Calculated properties

RhSn$_2$ [Cmce] | r²SCAN | unit-cell volume: 492.0 Å³ | number of formula units Z: 8
Ca$_4$TiN$_4$ [P$\bar{1}$] | PBE | unit cell volume (18 atoms): 286.4 Å³
RbPbSmBr6 [P-31c] | r²SCAN+rVV10 | volume of the unit cell (Z = 2): 705.2 Å³
CsCl-type thallous bromide | PBEsol | cell volume (2 atoms): 59.69 Å³ | volume per atom: 29.85 Å³
Ag$_2$BeSiS$_4$ [I$\bar{4}$] | r²SCAN | cell volume (16 atoms): 305.8 Å³
InAlTe$_3$ [Cc] | HSEsol | conventional cell volume (Z = 4): 665.2 Å³
NaLaTi$_2$O$_6$ (sodium lanthanum titanate) [Fm$\bar{3}$m] | MACE-MPA-0 (machine-learned potential) | unit-cell volume: 476.0 Å³ | number of atoms in the cell: 40
SrAuP [Cmc2$_1$] | SevenNet-l3i5 (machine-learned potential) | unit cell volume: 299.3 Å³ | number of formula units Z: 4
SrCaSiGeN2 [Pm] | PBEsol | cell volume: 195.2 Å³ | number of formula units Z: 2 | volume per atom: 16.27 Å³
cubic perovskite SrNbO$_3$ [Pm$\bar{3}$m] | r²SCAN | unit cell volume: 65.85 Å³ | number of formula units Z: 1
La2Ru3Ge3 [P4/nmm] | r²SCAN | cell volume V: 320.8 Å³ | number of formula units Z: 2
WV2O6 [C2] | PBEsol (remark: not the ground state) | unit cell volume (18 atoms): 359.3 Å³
Tl2MgF6 [Imma] | r²SCAN | conventional cell volume (36 atoms): 635.4 Å³
Fe$_{11}$InO$_{16}$ [Cmcm] | r²SCAN+U | unit cell volume: 1233 Å³ | number of atoms in the cell: 112
NaSnS$_2$ [R$\bar{3}$m] | PBEsol | cell volume V (hexagonal axes): 260.1 Å³ | number of formula units Z: 3
LiAgS [Fddd] | r²SCAN | unit cell volume (Z = 16): 902.9 Å³ | volume per atom: 18.81 Å³
ZnIn$_3$AsTe$_4$ [P1] | SCAN+rVV10 | cell volume V: 288.8 Å³ | number of atoms in the cell: 9 | volume per atom: 32.09 Å³
Fe$_2$MoO$_6$ [P4$_2$/mnm] | r²SCAN+U | unit cell volume (Z = 2): 191.9 Å³
ZnSnSb2 [I-42d] | LDA | unit-cell volume: 481.2 Å³ | number of atoms in the cell: 16
V$_6$Co$_6$B [Fd$\bar{3}$m] | PBE | unit cell volume (Z = 8): 1200 Å³
Ag$_5$H$_3$F$_2$ [C2/m] | PET-MAD-S 1.6 (machine-learned potential) | cell volume: 235.2 Å³ | number of formula units Z: 2
NiCo$_2$Si$_2$ [Pmma] | vdW-DF3-opt1 | unit cell volume (Z = 2): 113.3 Å³
tetragonal LuLF | BEEF-vdW | unit cell volume: 293.0 Å³ | number of atoms in the cell: 24 | volume per atom: 12.21 Å³
Sn$_2$ZrSiGe$_4$ [Pm] | r²SCAN | cell volume V (Z = 1): 217.6 Å³